FeB4O7 (space group No. 11) by r2SCAN+U shifted to the HSE06 gap → onset of direct absorption at 1 per μm 4.47 eV, computed onset above band gap 0.46 eV, onset of direct absorption at 10 per μm 7.30 eV, direct absorption at 589 nm 0.00 per μm, efficiency of an ideal solar cell 0.5 μm thick by direct absorption 0.0 %
LuInO3 (space group No. 62) by r2SCAN shifted to the HSE06 gap → onset of direct absorption at 1 per μm 4.56 eV, computed onset above band gap 0.45 eV, onset of direct absorption at 10 per μm 5.32 eV, direct absorption at 589 nm 0.00 per μm, efficiency of an ideal solar cell 0.5 μm thick by direct absorption 0.0 %
CeSbBr6 (space group No. 12) by r2SCAN+rVV10 shifted to the HSE06 gap → onset of direct absorption at 1 per μm 4.59 eV, computed onset above band gap 1.41 eV, onset of direct absorption at 10 per μm 5.09 eV, direct absorption at 589 nm 0.00 per μm, efficiency of an ideal solar cell 0.5 μm thick by direct absorption 0.1 %
C9H14Br4 (space group No. 2) by r2SCAN+rVV10 shifted to the HSE06 gap → onset of direct absorption at 1 per μm 4.71 eV, computed onset above band gap 0.07 eV, onset of direct absorption at 10 per μm 5.44 eV, direct absorption at 589 nm 0.00 per μm, efficiency of an ideal solar cell 0.5 μm thick by direct absorption 0.0 %
Tl2UF7 (space group C2/c) by r2SCAN+U shifted to the HSE06 gap → onset of direct absorption at 1 per μm 3.67 eV, computed onset above band gap 0.01 eV, onset of direct absorption at 10 per μm 4.68 eV, direct absorption at 589 nm 0.00 per μm, efficiency of an ideal solar cell 0.5 μm thick by direct absorption 0.2 %
CsPbScCl6 (space group P312) by r2SCAN+rVV10 shifted to the HSE06 gap → onset of direct absorption at 1 per μm 5.01 eV, computed onset above band gap 0.04 eV, onset of direct absorption at 10 per μm 5.01 eV, direct absorption at 589 nm 0.00 per μm, efficiency of an ideal solar cell 0.5 μm thick by direct absorption 0.0 %
K2LiAlH6 (space group No. 166) by r2SCAN shifted to the HSE06 gap → onset of direct absorption at 1 per μm 4.79 eV, computed onset above band gap 1.09 eV, onset of direct absorption at 10 per μm 5.90 eV, direct absorption at 589 nm 0.00 per μm, efficiency of an ideal solar cell 0.5 μm thick by direct absorption 0.0 %
C9H10Br2O (space group No. 2) by r2SCAN+rVV10 shifted to the HSE06 gap → onset of direct absorption at 1 per μm 4.10 eV, computed onset above band gap 0.08 eV, onset of direct absorption at 10 per μm 4.31 eV, direct absorption at 589 nm 0.00 per μm, efficiency of an ideal solar cell 0.5 μm thick by direct absorption 0.0 %
CaZnBr4 (space group No. 63) by r2SCAN+rVV10 shifted to the HSE06 gap → onset of direct absorption at 1 per μm 4.78 eV, computed onset above band gap 0.16 eV, onset of direct absorption at 10 per μm 5.74 eV, direct absorption at 589 nm 0.00 per μm, efficiency of an ideal solar cell 0.5 μm thick by direct absorption 0.0 %
MgTe (space group R-3m) by r2SCAN+rVV10 shifted to the HSE06 gap → onset of direct absorption at 1 per μm 3.52 eV, computed onset above band gap 0.25 eV, onset of direct absorption at 10 per μm 4.19 eV, direct absorption at 589 nm 0.00 per μm, efficiency of an ideal solar cell 0.5 μm thick by direct absorption 1.2 %
RbNdIn2I6 (space group R3) by r2SCAN+rVV10 shifted to the HSE06 gap (remark: 4f levels left out) → onset of direct absorption at 1 per μm 2.98 eV, computed onset above band gap 0.11 eV, onset of direct absorption at 10 per μm 3.22 eV, direct absorption at 589 nm 0.00 per μm, efficiency of an ideal solar cell 0.5 μm thick by direct absorption 4.6 %
Sr2YAsO6 (space group No. 148) by r2SCAN shifted to the HSE06 gap → onset of direct absorption at 1 per μm 6.50 eV, computed onset above band gap 0.75 eV, onset of direct absorption at 10 per μm 6.83 eV, direct absorption at 589 nm 0.00 per μm, efficiency of an ideal solar cell 0.5 μm thick by direct absorption 0.0 %
Pa2N3F (space group C2/m) by r2SCAN shifted to the HSE06 gap → onset of direct absorption at 1 per μm 3.07 eV, computed onset above band gap 0.13 eV, onset of direct absorption at 10 per μm 3.35 eV, direct absorption at 589 nm 0.00 per μm, efficiency of an ideal solar cell 0.5 μm thick by direct absorption 3.7 %
C3H8NO6PZn (space group No. 14) by r2SCAN+rVV10 shifted to the HSE06 gap → onset of direct absorption at 1 per μm 6.99 eV, computed onset above band gap 0.22 eV, onset of direct absorption at 10 per μm 7.72 eV, direct absorption at 589 nm 0.00 per μm, efficiency of an ideal solar cell 0.5 μm thick by direct absorption 0.0 %
RbKSnS3 (space group No. 2) by r2SCAN+rVV10 shifted to the HSE06 gap → onset of direct absorption at 1 per μm 3.46 eV, computed onset above band gap 0.06 eV, onset of direct absorption at 10 per μm 3.92 eV, direct absorption at 589 nm 0.00 per μm, efficiency of an ideal solar cell 0.5 μm thick by direct absorption 1.4 %
RbMgAuTe2 (space group Cmme) by r2SCAN+rVV10 shifted to the HSE06 gap → onset of direct absorption at 1 per μm 3.04 eV, computed onset above band gap 0.26 eV, onset of direct absorption at 10 per μm 3.53 eV, direct absorption at 589 nm 0.00 per μm, efficiency of an ideal solar cell 0.5 μm thick by direct absorption 3.8 %
Ni13Al4Sb2Si2O28 (space group No. 12) by r2SCAN+U shifted to the HSE06 gap → onset of direct absorption at 1 per μm 4.26 eV, computed onset above band gap 0.57 eV, onset of direct absorption at 10 per μm 4.95 eV, direct absorption at 589 nm 0.00 per μm, efficiency of an ideal solar cell 0.5 μm thick by direct absorption 0.0 %
CeAl(BO3)2 (space group R-3) by r2SCAN+U shifted to the HSE06 gap → onset of direct absorption at 1 per μm 6.06 eV, computed onset above band gap 1.50 eV, onset of direct absorption at 10 per μm 7.42 eV, direct absorption at 589 nm 0.00 per μm, efficiency of an ideal solar cell 0.5 μm thick by direct absorption 0.0 %
InOF (space group No. 70) by r2SCAN shifted to the HSE06 gap → onset of direct absorption at 1 per μm 3.44 eV, computed onset above band gap 0.32 eV, onset of direct absorption at 10 per μm 4.85 eV, direct absorption at 589 nm 0.00 per μm, efficiency of an ideal solar cell 0.5 μm thick by direct absorption 2.0 %
C11H11Br2N2Sb (space group P21/m) by r2SCAN+rVV10 shifted to the HSE06 gap → onset of direct absorption at 1 per μm 2.93 eV, computed onset above band gap 0.12 eV, onset of direct absorption at 10 per μm 3.76 eV, direct absorption at 589 nm 0.00 per μm, efficiency of an ideal solar cell 0.5 μm thick by direct absorption 4.1 %
KTl(CN)4 (space group I41/a) by r2SCAN shifted to the HSE06 gap → onset of direct absorption at 1 per μm 7.27 eV, computed onset above band gap 0.13 eV, onset of direct absorption at 10 per μm 7.31 eV, direct absorption at 589 nm 0.00 per μm, efficiency of an ideal solar cell 0.5 μm thick by direct absorption 0.0 %
C4H8N2O4 (space group Pbca) by r2SCAN+rVV10 shifted to the HSE06 gap → onset of direct absorption at 1 per μm 6.51 eV, computed onset above band gap 0.08 eV, onset of direct absorption at 10 per μm 6.69 eV, direct absorption at 589 nm 0.00 per μm, efficiency of an ideal solar cell 0.5 μm thick by direct absorption 0.0 %
Cs4MoF7 (space group No. 12) by r2SCAN+U shifted to the HSE06 gap → onset of direct absorption at 1 per μm 5.03 eV, computed onset above band gap 1.11 eV, onset of direct absorption at 10 per μm 5.08 eV, direct absorption at 589 nm 0.00 per μm, efficiency of an ideal solar cell 0.5 μm thick by direct absorption 0.0 %
K5IO6 (space group No. 12) by r2SCAN shifted to the HSE06 gap → onset of direct absorption at 1 per μm 4.41 eV, computed onset above band gap 0.86 eV, onset of direct absorption at 10 per μm 5.11 eV, direct absorption at 589 nm 0.00 per μm, efficiency of an ideal solar cell 0.5 μm thick by direct absorption 0.0 %